First-principles data

With r²SCAN, we obtain for SrNdCrRuO<sub>6</sub> [P2<sub>1</sub>, #4] a largest altermagnetic splitting of 0.13 eV, a mean altermagnetic splitting of 0.021 eV and a lead of the best altermagnetic order over the best other of 5.8 meV per magnetic atom.
Calculations on BaTaO<sub>3</sub> [Pm-3m, #221] with r²SCAN yield a mean phonon frequency (Ba) of 108 cm-1, a mean phonon frequency (Ta) of 178 cm-1 and a mean phonon frequency (O) of 414 cm-1.
With r²SCAN, we obtain for a neutral v<sub>W</sub> center in TaW<sub>3</sub> [Cmcm, #63] (site 8g at 0.25 0.37 0.25, W-rich) a unrelaxed formation energy of 4.22 eV and a change of net moment of 0.0 μB.
With r2SCAN+rVV10, we obtain for Rb<sub>2</sub>PbPuSe<sub>4</sub> [P2/m, #10] a mean on site force constant (Rb) of 33 N/m, a mean on site force constant (Pb) of 53 N/m, a mean on site force constant (Pu) of 151 N/m and a mean on site force constant (Se) of 69 N/m.
Calculations on Ca2MnTaO6 [P-1] with r2SCAN+U yield an elastic constant (C45) of -2.2 GPa, an elastic constant (C46) of -1.5 GPa and an elastic constant (C56) of 2.7 GPa.
With r²SCAN, we obtain for Ca2Ag3GaSn4 [P-4m2] an absorption of a small sphere in water (400 to 700 nm) of 14 μm²/μm³ and an absorption of a small sphere in water (700 to 1350 nm) of 5.5 μm²/μm³.
Calculations on Ga_Si substitutional impurity at the NiSi(001)∥Si(001) interface (1.12×10¹⁴ per cm²) with r²SCAN (remark: an idealized interface; this method failed its lab check) yield an electron barrier of 0.62 eV and a hole barrier of 0.16 eV.
With r²SCAN, we obtain for La<sub>3</sub>(BO<sub>3</sub>)S<sub>3</sub> [P-1, #2] an electrons per atom (filled shells, La 5d) of 1.5, a band centre from the valence band top (filled shells, La 5d) of -3.10 eV, an electrons per atom (filled shells, La 4f) of 0.2, a band centre from the valence band top (filled shells, La 4f) of -1.76 eV, an electrons per atom (filled shells, B 2p) of 1.0 and a band centre from the valence band top (filled shells, B 2p) of -5.63 eV.